{"compound": "HfZrB4", "space_group": "Pmmm", "method": "r²SCAN", "frequency of the lowest Γ-point optical mode (negative values denote imaginary frequencies) [cm⁻¹]": 198.3, "average linear thermal expansion coefficient at 300 K [×10⁻⁶ K⁻¹]": 4.828, "average Grüneisen parameter at 300 K": 1.378, "C_p at 300 K [J/(mol K)]": 96.84, "S at 298.15 K [J/(mol K)]": 77.46}
{"compound": "orthorhombic Mg2NbIr3", "space_group": "Cmmm, orthorhombic", "method": "r²SCAN", "distance to the convex hull [meV atom⁻¹]": 0.0, "cohesive energy (E_coh) [eV atom⁻¹]": 5.79, "DOS at the Fermi level [per eV per atom]": 0.19, "unenhanced Sommerfeld coefficient γ [mJ/(mol K²)]": 2.70, "ρ [g/cm³]": 13.01, "ΔH_f (incl. SOC) [eV atom⁻¹]": -0.563}
{"compound": "MgRhPdSn", "space_group": "F-43m", "method": "r²SCAN", "distance to the convex hull [meV atom⁻¹]": 45, "cohesive energy (E_coh) [eV atom⁻¹]": 4.25, "DOS at the Fermi level [per eV per atom]": 0.55, "unenhanced Sommerfeld coefficient γ [mJ/(mol K²)]": 5.16, "ρ [g/cm³]": 9.08, "ΔH_f (incl. SOC) [eV atom⁻¹]": -0.617}
{"compound": "glassy Ta0.61Bi0.39O2.11", "method": "r2SCAN+rVV10", "remark": "a learned potential made the glass", "vibrational entropy at 300 K [k_B per atom]": 2.80, "zero-point vibrational energy [meV atom⁻¹]": 64.3}
{"compound": "orthorhombic Sr3LaMn2O8", "space_group": "Amm2, orthorhombic", "method": "r2SCAN+U", "distance to the convex hull [meV atom⁻¹]": 0.0, "DOS at the Fermi level [per eV per atom]": 0.05, "unenhanced Sommerfeld coefficient γ [mJ/(mol K²)]": 1.5, "ρ [g/cm³]": 5.73}
{"compound": "tetragonal Mn2TiSn", "space_group": "P4/mmm, tetragonal", "method": "r²SCAN", "distance to the convex hull [meV atom⁻¹]": 37, "cohesive energy (E_coh) [eV atom⁻¹]": 3.79, "DOS at the Fermi level [per eV per atom]": 0.66, "unenhanced Sommerfeld coefficient γ [mJ/(mol K²)]": 6.24, "ρ [g/cm³]": 6.93, "ΔH_f (incl. SOC) [eV atom⁻¹]": -0.190}
{"compound": "glassy Si0.27Se0.73", "method": "r2SCAN+rVV10", "remark": "a learned potential made the glass", "vibrational entropy at 300 K [k_B per atom]": 4.38, "zero-point vibrational energy [meV atom⁻¹]": 37.2}
{"compound": "tetragonal BaIn2Te4", "space_group": "P4/nbm, tetragonal", "method": "r2SCAN+rVV10", "phonon entropy at 50 K [J/(mol K)]": 71.4, "phonon entropy at 100 K [J/(mol K)]": 156.8, "phonon entropy at 200 K [J/(mol K)]": 266.0, "phonon entropy at 298 K [J/(mol K)]": 333.2, "phonon entropy at 600 K [J/(mol K)]": 454.3, "phonon entropy at 1000 K [J/(mol K)]": 543.2}
{"compound": "hexagonal MoNiCu", "space_group": "P-6m2, hexagonal", "method": "PBEsol+DMFT", "Sommerfeld parameter γ [mJ/(mol K²)]": 3.426}
{"compound": "Fe2Ir5Ni2Si", "space_group": "P4/mmm", "method": "PBEsol+DMFT", "Sommerfeld parameter γ [mJ/(mol K²)]": 46.94}
{"compound": "monoclinic In2CrF6", "space_group": "C2/m, monoclinic", "method": "r2SCAN+U+rVV10", "distance to the convex hull [meV atom⁻¹]": 49, "DOS at the Fermi level [per eV per atom]": 0.05, "unenhanced Sommerfeld coefficient γ [mJ/(mol K²)]": 0.99, "ρ [g/cm³]": 5.09}
{"compound": "triclinic RbZn2(HPO4)(PO4)", "space_group": "P-1, triclinic", "method": "r²SCAN", "phonon entropy at 50 K [J/(mol K)]": 36, "phonon entropy at 100 K [J/(mol K)]": 98, "phonon entropy at 200 K [J/(mol K)]": 202, "phonon entropy at 298 K [J/(mol K)]": 284, "phonon entropy at 600 K [J/(mol K)]": 469, "phonon entropy at 1000 K [J/(mol K)]": 627}
{"compound": "cubic Cu6ZnO8", "space_group": "Fm-3m, cubic", "method": "PBEsol+DMFT", "Sommerfeld parameter γ [mJ/(mol K²)]": 49.44}
{"compound": "Co3Si", "space_group": "Cmcm", "system": "(001) surface, 10.9 Å film", "method": "PBEsol+DMFT", "Sommerfeld parameter γ [mJ/(mol K²)]": 67.40}
{"compound": "cubic Cu3NiSe4", "space_group": "P-43m, cubic", "method": "r²SCAN", "distance to the convex hull [meV atom⁻¹]": 76, "cohesive energy (E_coh) [eV atom⁻¹]": 3.49, "DOS at the Fermi level [per eV per atom]": 0.69, "unenhanced Sommerfeld coefficient γ [mJ/(mol K²)]": 13.04, "ρ [g/cm³]": 5.73}
{"compound": "monoclinic Sc2Zr3Fe2", "space_group": "C2/m, monoclinic", "method": "r²SCAN", "isochoric molar heat capacity at 50 K [J/(mol K)]": 49.0, "isochoric molar heat capacity at 100 K [J/(mol K)]": 116.2, "isochoric molar heat capacity at 200 K [J/(mol K)]": 156.1, "isochoric molar heat capacity at 298 K [J/(mol K)]": 165.9, "isochoric molar heat capacity at 600 K [J/(mol K)]": 172.2, "isochoric molar heat capacity at 1000 K [J/(mol K)]": 173.6}
{"compound": "hexagonal LiSmGe", "space_group": "P-62m, hexagonal", "method": "r²SCAN", "isochoric molar heat capacity at 50 K [J/(mol K)]": 21.9, "isochoric molar heat capacity at 100 K [J/(mol K)]": 43.8, "isochoric molar heat capacity at 200 K [J/(mol K)]": 62.4, "isochoric molar heat capacity at 298 K [J/(mol K)]": 68.4, "isochoric molar heat capacity at 600 K [J/(mol K)]": 73.2, "isochoric molar heat capacity at 1000 K [J/(mol K)]": 74.1}
{"compound": "orthorhombic HfTi2NiRh2Al3", "space_group": "Amm2, orthorhombic", "method": "r²SCAN", "distance to the convex hull [meV atom⁻¹]": 47, "cohesive energy (E_coh) [eV atom⁻¹]": 5.45, "DOS at the Fermi level [per eV per atom]": 0.21, "unenhanced Sommerfeld coefficient γ [mJ/(mol K²)]": 4.59, "ρ [g/cm³]": 7.51, "ΔH_f (incl. SOC) [eV atom⁻¹]": -0.776}
{"compound": "BaCaAgAu", "space_group": "Amm2", "method": "r²SCAN", "distance to the convex hull [meV atom⁻¹]": 53, "cohesive energy (E_coh) [eV atom⁻¹]": 3.12, "DOS at the Fermi level [per eV per atom]": 0.66, "unenhanced Sommerfeld coefficient γ [mJ/(mol K²)]": 6.24, "ρ [g/cm³]": 6.56, "ΔH_f (incl. SOC) [eV atom⁻¹]": -0.515}
{"compound": "orthorhombic Ag2AlSn3Ge3", "space_group": "Pmma, orthorhombic", "method": "PET-MAD, harmonic, on a structure that the potential relaxed and DFT didn't", "ω_upper/ω_lower of the lowest phonon gap (MLIP, 1 if none)": 1, "E_ZP (ML potential) [meV atom⁻¹]": 26.3, "vibrational entropy at 298 K from a machine-learning potential [J/(mol K)]": 360.9}
{"compound": "orthorhombic Cs2O2 (caesium peroxide)", "space_group": "Immm, orthorhombic", "method": "r2SCAN+rVV10", "isochoric molar heat capacity at 50 K [J/(mol K)]": 41.2, "isochoric molar heat capacity at 100 K [J/(mol K)]": 66.8, "isochoric molar heat capacity at 200 K [J/(mol K)]": 84.0, "isochoric molar heat capacity at 298 K [J/(mol K)]": 90.0, "isochoric molar heat capacity at 600 K [J/(mol K)]": 96.4, "isochoric molar heat capacity at 1000 K [J/(mol K)]": 98.4}
{"compound": "cubic V3Mn", "space_group": "Pm-3n, cubic", "method": "r²SCAN", "distance to the convex hull [meV atom⁻¹]": 56, "cohesive energy (E_coh) [eV atom⁻¹]": 4.37, "unenhanced Sommerfeld coefficient γ [mJ/(mol K²)]": 9.88, "ρ [g/cm³]": 6.61}
{"compound": "hexagonal Pt3CrO8", "space_group": "P6_3mc, hexagonal", "method": "r²SCAN", "phonon entropy at 50 K [J/(mol K)]": 12, "phonon entropy at 100 K [J/(mol K)]": 42, "phonon entropy at 200 K [J/(mol K)]": 118, "phonon entropy at 298 K [J/(mol K)]": 192, "phonon entropy at 600 K [J/(mol K)]": 365, "phonon entropy at 1000 K [J/(mol K)]": 509}
{"compound": "trigonal RbMoTeO6", "space_group": "P312, trigonal", "system": "-1% uniaxial strain along [0001]", "method": "PBEsol+DMFT", "Sommerfeld parameter γ [mJ/(mol K²)]": 7.515}